Simulation summary

We ran GGA-PBEsol on LuAuSi [P-6m2] and found that its N(E) within ~0.2 eV of EF is 0.227 states/eV per atom.
We ran r²SCAN on ScGa [Pnma] (on the lattice of ScSi) and found that its N(E) within ~0.2 eV of EF is 0.683 states/eV per atom, its Hill shear modulus is 57.35 GPa, its VRH-averaged elastic modulus E is 148.8 GPa, its Poisson's ratio from the Hill-averaged bulk and shear moduli is 0.297, its isotropic aggregate VP is 6.137 km s⁻¹ and its transverse elastic wave velocity in the polycrystal is 3.298 km s⁻¹.